According to r²SCAN, the Hf$_{4}$CaS$_{8}$ (0001) surface (space group R$\bar{3}$m) (terminated by half a plane of Ca, with 4 S beneath) has a mean in-plane tensile surface stress of -0.2 N/m. At the r²SCAN+U level, NpCa$_{6}$O$_{8}$ (space group Fm$\bar{3}$m) shows a depth of the opposite-spin VBM below the overall VBM of 1.94 eV and an opposite-spin conduction band edge above the CBM of 0.12 eV. According to r²SCAN, Co6PdPt (space group P4/mmm) has an E$_{form}$ of 0.01 eV/atom. At the r²SCAN+U level, a neutral P vacancy in CuFeO$_{5}$P (space group Pnma) (μ_P at the P-rich limit) shows a ΔE$_{f}$ of 12.51 eV. At the r²SCAN+SOC level, NiAsTe (space group P3m1) shows a DOS near E$_{F}$ (about ±0.2 eV) of 0.403 states/eV per atom. At the r²SCAN level, Au$_{2}$RuLa$_{3}$ (space group Cmmm) shows an average La Bader charge of 1.37 e, an average Ru Bader charge of -1.44 e and an average Au Bader charge of -1.33 e. At the r²SCAN level, the (103) surface of UMn2Ge2 (space group I4/mmm) (ending in Mn over Ge) shows a mean in-plane tensile surface stress of 0.2 N/m. According to HSE, Cu$_{2}$Mg$_{2}$Sr$_{2}$BaAs$_{2}$P$_{2}$ (space group P$\bar{3}$) has a net magnetic moment μ of 0.00 Bohr magnetons per atom. At the TM level, ordered Mg$_{0.5}$Hg$_{0.5}$O (space group R$\bar{3}$m) (under 4 GPa) shows a cell volume per atom of 12.8 Å3/atom. At the GGA-PBEsol level, substitutional Pt on the Pd site (next to 5 Al and 7 Pd) in Al$_{3}$Pd$_{5}$ (space group Pbam) (1 out of 20) shows a substitution energy E$_{sub}$ of -0.12 eV. In experiments on MgAl2O4 (Fd-3m), the transverse speed of sound is 5.5 km/s (300 K, isotropic average from single-crystal moduli). In experiments on MgAl2O4 (spinel, Fd-3m), the longitudinal speed of sound is 9730 m/s (polycrystal) and the Debye temperature is 861.4 K (single crystal, 298 K, from elastic constants, Hill average from single-crystal elastic constants). At the r²SCAN level, magnesium aluminium oxide (space group P3m1) shows a Pugh's ratio B/G of 1.79, a longitudinal acoustic velocity of 9.84 km/s, a shear wave velocity of 5.57 km/s, an average elastic wave velocity v$_{m}$ of 6.19 km/s, a Debye characteristic temperature of 873 K and a minimum phonon thermal conductivity of 2.6 W/mK. According to r²SCAN+rVV10, the Ta$_{4}$Co$_{2}$Se$_{13}$ (40$\bar{1}$) surface (space group C2/m) (treated as non-magnetic) has a γ$_{surf}$ of 0.27 J/m².